First-principles data

Formula, Space group, Method, Remark, Result, experiment
TlCd₂SbO₆, R3, r2SCAN meta-GGA, -, ΔE_hull 17 meV atom⁻¹; atomization energy per atom 3.66 eV per atom; density 8.19 g/cm³; ΔEf with SOC -1.265 eV per atom, -
Fr3CoF6, P-1, r²SCAN+U, -, ΔE_hull 0.0 meV atom⁻¹; density 6.35 g/cm³; ΔEf with SOC -2.672 eV per atom, -
Ba₂PrSbO₆, Fm3̄m, r2SCAN meta-GGA, 4f levels left out, ΔE_hull 8 meV atom⁻¹; density 6.52 g/cm³; ΔEf with SOC -2.816 eV per atom, density 6.676 g/cm³
Cs3NdAc2Te6, C2/m, r²SCAN+rVV10, 4f levels left out, ΔE_hull 4 meV atom⁻¹; density 5.53 g/cm³; ΔEf with SOC -1.725 eV per atom, -
C₂H₄K₂N₂O₅, P2₁/c, r²SCAN+rVV10, -, ΔE_hull 331 meV atom⁻¹; atomization energy per atom 4.28 eV per atom; density 2.08 g/cm³, -
K₃Cu₂NiBr₉ (potassium copper nickel bromide), C2/m, r²SCAN+U+rVV10, -, ΔE_hull 61 meV atom⁻¹; density 4.20 g/cm³, -
K4CaZn3F12, Im-3m, r2SCAN meta-GGA, -, ΔE_hull 17 meV atom⁻¹; atomization energy per atom 4.07 eV per atom; density 3.64 g/cm³, -
V₂(PO₄)₃, P1̄, r²SCAN+U, -, ΔE_hull 25 meV atom⁻¹; density 2.99 g/cm³, -